Calculated properties

Within HSEsol, MgCd3Si4P8 [P-4] is found to have a formation enthalpy of -0.32 eV/atom.
Within r²SCAN, Co1 Ni1 Zr2 [P1̄] is found to have a largest sphere-integrated spin magnetisation of 0.64 μB.